HfTiVSi2Ge [Pmmn] by TM => conventional cell volume 179.9 Å³, number of formula units Z 2
AgNi [R-3m] by MACE-MPA-0 (machine-learned potential) => unit-cell volume (hexagonal axes, Z = 3) 87.18 Å³
BrCs2N3 [P4/mbm] by PBEsol => unit-cell volume 320.2 Å³, number of formula units Z 2
AgMn4O8 [I4/m] by r2SCAN => unit-cell volume 266.8 Å³, number of atoms in the cell 26, volume per atom 10.26 Å³
CdHg3S4 [P-43m] by Stillinger-Weber (force field) => unit cell volume 200.4 Å³, number of formula units Z 1, volume per atom 25.06 Å³
As2Ga12P9Sb [P31m] by r2SCAN+rVV10 => unit cell volume 505.9 Å³, number of atoms in the cell 24, volume per atom 21.08 Å³
Li2NbO6Ta [Fm-3m] by r2SCAN => cell volume 486.6 Å³, number of atoms in the cell 40
Ba4Ga2O7 [P21/c] by r2SCAN => unit cell volume 1364 Å³, number of atoms in the cell 78, volume per atom 17.49 Å³
CuNi4Rh3 [P4/mmm] by PBEsol => cell volume (8 atoms) 93.88 Å³
Cd3HgS5Zn [R3m] by PBEsol => unit cell volume (hexagonal axes) 710.8 Å³, number of formula units Z 3
O7Ru2Sr3 [I4/mmm] by PBEsol => cell volume V (24 atoms) 309.0 Å³
GeBiGaTe4 [I-4m2] by PBE => volume of the unit cell (14 atoms) 435.5 Å³, volume per atom 31.11 Å³
HoCuF4 [Cmmm] by r2SCAN+rVV10 => cell volume V (12 atoms) 157.1 Å³
BaCd2Cs2S4 [C2/m] by PBEsol => volume of the conventional unit cell 559.2 Å³, number of atoms in the cell 18
BaF10La2Sr [C2] by PBEsol => cell volume 434.3 Å³, number of formula units Z 2
PSbSi2TaV [P4mm] by HSE06 => unit-cell volume 93.28 Å³, number of formula units Z 1
AgZr2 [I4/mmm] by PET-OMat-S (machine-learned potential) => volume of the unit cell 129.1 Å³, number of atoms in the cell 6
SrSn2Te3 [C2/m] by AM05 => unit cell volume 400.8 Å³, number of formula units Z 2, volume per atom 33.40 Å³
Ag5Sr [P6/mmm] by PET-OMAD-S (machine-learned potential) => unit-cell volume 124.9 Å³, number of formula units Z 1
Y2PtAl [P4/mmm] by r2SCAN+D3(BJ)+SOC => conventional cell volume 87.43 Å³, number of atoms in the cell 4
Mg3P2 [Pn-3m] by PBEsol => conventional cell volume 214.1 Å³, number of formula units Z 2
chalcopyrite As2CdSn by rev-vdW-DF2 => unit cell volume (16 atoms) 474.4 Å³
Ag3Co3Sn2 [Pmm2] by PET-OMat-S (machine-learned potential) => volume of the unit cell (8 atoms) 130.6 Å³
Ge5Pb3 [P3m1] by PET-MAD-S 1.6 (machine-learned potential) => unit cell volume 230.9 Å³, number of atoms in the cell 8
AlGaP2 [R3m] by PET-OMAD-S (machine-learned potential) => unit cell volume (hexagonal axes) 243.5 Å³, number of atoms in the cell 12
BaGeMg2 [P4/nmm] by r2SCAN => cell volume (8 atoms) 228.9 Å³, volume per atom 28.61 Å³
KMnO4Tl [P-3m1] by r2SCAN => unit cell volume 239.1 Å³, number of formula units Z 2, volume per atom 17.08 Å³
MgCN2 [R-3m] by r2SCANh => cell volume V (hexagonal axes) 129.6 Å³, number of formula units Z 3
B2Mn2TiV [Fmm2] by SevenNet-l3i5 (machine-learned potential) => cell volume (Z = 4) 237.8 Å³, volume per atom 9.909 Å³
Ag2MgSnTe4 [Aem2] by r2SCAN => cell volume (Z = 4) 1076 Å³
AlGaTi2 [Cmmm] by r2SCAN => cell volume V 125.9 Å³, number of atoms in the cell 8, volume per atom 15.74 Å³
Ga2SSe3Tl2 [Fmm2] by r2SCAN => volume of the conventional unit cell 834.0 Å³, number of atoms in the cell 32